DFT results

BeCaAs$_2$ (P4/nmm, #129) / r2SCAN+rVV10 / unit cell volume (8 atoms): 150.5 Å³
Ga$_2$LuN$_3$ (Imm2, #44) / DFT (PBEsol) / unit cell volume: 154.8 Å³ / number of atoms in the cell: 12
Pb$_2$Pd$_6$Sc (P$\bar{6}$2m, #189) / r2SCAN+rVV10 / cell volume V: 156.2 Å³ / number of formula units Z: 1
ZrTiN2 (P-6m2) / DFT (PBEsol) / unit cell volume (4 atoms): 42.23 Å³
GaFeMnMo (F$\bar{4}$3m, #216) / DFT (r2SCAN) / unit cell volume: 198.9 Å³ / number of atoms in the cell: 16
Mg$_3$YAsP$_2$ (P2$_1$/m, #11) / r2SCAN+rVV10 / volume of the unit cell: 1460 Å³ / number of formula units Z: 10 / volume per atom: 20.86 Å³
Sc5Hf3Hg3B12Bi (P3m1) / DFT (r2SCAN) / volume of the unit cell: 321.8 Å³ / number of atoms in the cell: 24 / volume per atom: 13.41 Å³
GaFe$_6$Ge (P4/mmm, #123) / r2SCAN+rVV10 / conventional cell volume: 96.06 Å³ / number of atoms in the cell: 8 / volume per atom: 12.01 Å³
Ta4RuAu (P4/mmm) / DFT (PBEsol) / cell volume V: 101.8 Å³ / number of atoms in the cell: 6 / volume per atom: 16.97 Å³
SO2 (Aea2) / r2SCAN+rVV10 / conventional cell volume: 203.5 Å³ / number of formula units Z: 4
sodium sulfite (P$\bar{3}$, #147) / vdW-DF2 / cell volume: 164.0 Å³ / number of formula units Z: 2 / volume per atom: 13.67 Å³
Cs2S (P63/mmc) / RPBE / conventional cell volume (Z = 2): 265.9 Å³
Bi$_2$Ba (P2$_1$/m, #11) / MACE-MPA-0 (machine-learned potential) / cell volume (Z = 2): 232.0 Å³
AgTl$_2$F$_8$ (C2/m, #12) / DFT (r2SCAN) / volume of the unit cell (Z = 2): 321.0 Å³
MgHgNpI6 (P312) / r2SCAN+rVV10 / unit cell volume: 398.2 Å³ / number of atoms in the cell: 9
CaMg2NAs (P4/mmm) / PET-OMAD-S (machine-learned potential) / volume of the conventional unit cell (Z = 1): 84.48 Å³
BaFeCoAs2 (I-4m2) / MACE-MPA-0 (machine-learned potential) / unit-cell volume (Z = 2): 197.7 Å³
OsTaTi$_4$ (P3m1, #156) / DFT (r2SCAN) / unit-cell volume: 97.32 Å³ / number of atoms in the cell: 6
NiCuSn2 (P-3m1) / hybrid DFT (HSE06) / cell volume: 71.17 Å³ / number of formula units Z: 1
Ti2MnCo3Sb3 (Imm2) / DFT (PBE) / unit-cell volume: 305.5 Å³ / number of formula units Z: 2
BaAl2(CN2)4 (P21212) / DFT (r2SCAN) / volume of the unit cell (60 atoms): 763.8 Å³
Cd$_4$Pt$_2$Ba (P4$_2$/mnm, #136) / DFT (r2SCAN) / volume of the conventional unit cell (Z = 2): 317.7 Å³
Al$_3$ScC$_3$ (P6$_3$/mmc, #194) / r2SCAN+rVV10 / unit cell volume: 161.6 Å³ / number of atoms in the cell: 14
V5W2 (R-3m) / hybrid DFT (HSE06) / unit cell volume (hexagonal axes): 290.2 Å³ / number of atoms in the cell: 21